First-principles data

* La3Mg3Pt2Au (space group P-62m): DFT (r2SCAN) width of hyperbolic range 0.00 eV, mean interband ε2 from 800 to 2500 nm 37